[r2SCAN+rVV10] NiMn intermetallic (P-6m2, No. 187) (remark: not the ground state; doubtful): conventional cell volume (2 atoms) = 20.55 Å³